{"compound": "Rh2In2Ga", "space_group": "P4/mbm", "method": "DFT-r2SCAN", "absorption of a small sphere in water (400 to 700 nm) [μm²/μm³]": 17, "absorption of a small sphere in water (700 to 1350 nm) [μm²/μm³]": 8.1}
{"compound": "Sr2NiGe2", "space_group": "C2/m", "method": "DFT-r2SCAN", "absorption of a small sphere in water (400 to 700 nm) [μm²/μm³]": 21, "absorption of a small sphere in water (700 to 1350 nm) [μm²/μm³]": 8.6}
{"compound": "Ca4YIn5", "space_group": "P4/mmm", "method": "DFT-r2SCAN", "absorption of a small sphere in water (400 to 700 nm) [μm²/μm³]": 19, "absorption of a small sphere in water (700 to 1350 nm) [μm²/μm³]": 6.7}
{"compound": "LaCoPdAs2", "space_group": "P4/nmm", "method": "DFT-r2SCAN", "absorption of a small sphere in water (400 to 700 nm) [μm²/μm³]": 16, "absorption of a small sphere in water (700 to 1350 nm) [μm²/μm³]": 8.0}
{"compound": "Ba3Ni4Ga4", "space_group": "I-43m", "method": "DFT-r2SCAN", "absorption of a small sphere in water (400 to 700 nm) [μm²/μm³]": 21, "absorption of a small sphere in water (700 to 1350 nm) [μm²/μm³]": 6.3}
{"compound": "BaPdSn2", "space_group": "Cmcm", "method": "DFT-r2SCAN", "absorption of a small sphere in water (400 to 700 nm) [μm²/μm³]": 23, "absorption of a small sphere in water (700 to 1350 nm) [μm²/μm³]": 8.9}
{"compound": "TiN", "space_group": "P63/mmc", "method": "DFT-r2SCAN", "absorption of a small sphere in water (400 to 700 nm) [μm²/μm³]": 33, "absorption of a small sphere in water (700 to 1350 nm) [μm²/μm³]": 7.2}
{"compound": "Sr2Pd4GeAs3", "space_group": "P-4m2", "method": "DFT-r2SCAN", "absorption of a small sphere in water (400 to 700 nm) [μm²/μm³]": 34, "absorption of a small sphere in water (700 to 1350 nm) [μm²/μm³]": 5.9}
{"compound": "ZrTe3", "space_group": "P21/m", "method": "r²SCAN+rVV10", "absorption of a small sphere in water (400 to 700 nm) [μm²/μm³]": 11, "absorption of a small sphere in water (700 to 1350 nm) [μm²/μm³]": 4.8}
{"compound": "Sn5As4Se", "space_group": "C2/m", "method": "DFT-r2SCAN", "absorption of a small sphere in water (400 to 700 nm) [μm²/μm³]": 8.2, "absorption of a small sphere in water (700 to 1350 nm) [μm²/μm³]": 5.2}
{"compound": "Ti6PdN", "space_group": "P-1", "method": "DFT-r2SCAN", "absorption of a small sphere in water (400 to 700 nm) [μm²/μm³]": 14, "absorption of a small sphere in water (700 to 1350 nm) [μm²/μm³]": 4.3}
{"compound": "Sr2CoN", "space_group": "P4/mmm", "method": "r²SCAN+rVV10", "absorption of a small sphere in water (400 to 700 nm) [μm²/μm³]": 28, "absorption of a small sphere in water (700 to 1350 nm) [μm²/μm³]": 12}
{"compound": "HfRhPtZn", "space_group": "F-43m", "method": "DFT-r2SCAN", "absorption of a small sphere in water (400 to 700 nm) [μm²/μm³]": 17, "absorption of a small sphere in water (700 to 1350 nm) [μm²/μm³]": 6.8}
{"compound": "Ru2ZrSi", "space_group": "Cmcm", "method": "DFT-r2SCAN", "absorption of a small sphere in water (400 to 700 nm) [μm²/μm³]": 9.8, "absorption of a small sphere in water (700 to 1350 nm) [μm²/μm³]": 3.3}
{"compound": "NdAuSb", "space_group": "P63/mmc", "method": "DFT-r2SCAN", "absorption of a small sphere in water (400 to 700 nm) [μm²/μm³]": 14, "absorption of a small sphere in water (700 to 1350 nm) [μm²/μm³]": 3.7}
{"compound": "Y2Pd2In", "space_group": "Immm", "method": "DFT-r2SCAN", "absorption of a small sphere in water (400 to 700 nm) [μm²/μm³]": 25, "absorption of a small sphere in water (700 to 1350 nm) [μm²/μm³]": 5.9}